First-principles data

According to r²SCANh, ScNbO4 in Cmcm has a strong optical absorption onset E_onset at 10 μm⁻¹ of 5.877 eV, a reflectance (589 nm) of 11.14 %, an optical constant n at 589 nm of 2.002, an extinction coefficient κ (λ = 589 nm) of 0.000, an optical constant n at 193 nm of 2.998 and an extinction coefficient κ (λ = 193 nm) of 0.700. At the SCAN level, InN in P42/mnm shows a strong optical absorption onset E_onset at 10 μm⁻¹ of 1.983 eV, a reflectance (589 nm) of 19.80 %, an optical constant n at 589 nm of 2.486, an extinction coefficient κ (λ = 589 nm) of 0.497, an optical constant n at 193 nm of 1.944 and an extinction coefficient κ (λ = 193 nm) of 1.003. In experiments on InN (wurtzite, P63mc), the refractive index is 2.9 (300 K). At the CAM-B3LYP level, CS2 in Cmce (-2.4% biaxial strain in the (001) plane, other dimensions held) shows a strong optical absorption onset E_onset at 10 μm⁻¹ of 7.075 eV, a reflectance (589 nm) of 9.268 %, an optical constant n at 589 nm of 1.875, an extinction coefficient κ (λ = 589 nm) of 0.000, an optical constant n at 193 nm of 2.552 and an extinction coefficient κ (λ = 193 nm) of 0.000. At the rev-vdW-DF2 level, HfS2 in P63/mmc shows a strong optical absorption onset E_onset at 10 μm⁻¹ of 1.373 eV, a reflectance (589 nm) of 25.49 %, an optical constant n at 589 nm of 2.451, an extinction coefficient κ (λ = 589 nm) of 1.117, an optical constant n at 193 nm of 2.477 and an extinction coefficient κ (λ = 193 nm) of 1.927. Experimentally, HfS2 (P-3m1) has a refractive index of 2.49. According to r²SCAN, LaBi2O4Cl in P4/mmm ((001)-plane biaxial strain: +1%, cell clamped out of plane) has a strong optical absorption onset E_onset at 10 μm⁻¹ of 3.737 eV, a reflectance (589 nm) of 17.94 %, an optical constant n at 589 nm of 2.469, an extinction coefficient κ (λ = 589 nm) of 0.040, an optical constant n at 193 nm of 2.424 and an extinction coefficient κ (λ = 193 nm) of 1.853. At the r²SCAN+D4 level, Xe in Im-3m shows a strong optical absorption onset E_onset at 10 μm⁻¹ of 7.588 eV, a reflectance (589 nm) of 3.634 %, an optical constant n at 589 nm of 1.471, an extinction coefficient κ (λ = 589 nm) of 0.000, an optical constant n at 193 nm of 1.686 and an extinction coefficient κ (λ = 193 nm) of 0.000. When Xe (solid, Fm-3m) is measured, the refractive index is 1.49 (40 K). At the vdW-DF2 level, VSe2H in R3m shows a strong optical absorption onset E_onset at 10 μm⁻¹ of 1.548 eV, a reflectance (589 nm) of 50.86 %, an optical constant n at 589 nm of 4.920, an extinction coefficient κ (λ = 589 nm) of 2.236, an optical constant n at 193 nm of 1.066 and an extinction coefficient κ (λ = 193 nm) of 1.050. According to evGW0@PBEsol, BiF3 in Cmcm has a strong optical absorption onset E_onset at 10 μm⁻¹ of 7.724 eV and an extinction coefficient κ (λ = 589 nm) of 0.000. At the GW (G0W0@HSE06) level, cotunnite HfO2 in Pnma (ε_[010] = +2%, uniaxial) shows a strong optical absorption onset E_onset at 10 μm⁻¹ of 6.849 eV, a reflectance (589 nm) of 13.99 %, an optical constant n at 589 nm of 2.195, an extinction coefficient κ (λ = 589 nm) of 0.000, an optical constant n at 193 nm of 2.753 and an extinction coefficient κ (λ = 193 nm) of 0.036. Experimentally, unstrained HfO2 (phase not stated) has a refractive index of 1.95 (infrared). According to r²SCANh, SrScAgTe2Se in Cmc21 has a strong optical absorption onset E_onset at 10 μm⁻¹ of 2.313 eV, a reflectance (589 nm) of 30.01 %, an optical constant n at 589 nm of 3.405, an extinction coefficient κ (λ = 589 nm) of 0.239, an optical constant n at 193 nm of 1.862 and an extinction coefficient κ (λ = 193 nm) of 1.931. According to PBEsol, RbKCu2C4 in Pmmm (2 + 2 superlattice) has a strong optical absorption onset E_onset at 10 μm⁻¹ of 2.230 eV, a reflectance (589 nm) of 21.26 %, an optical constant n at 589 nm of 2.690, an extinction coefficient κ (λ = 589 nm) of 0.222, an optical constant n at 193 nm of 1.545 and an extinction coefficient κ (λ = 193 nm) of 0.547.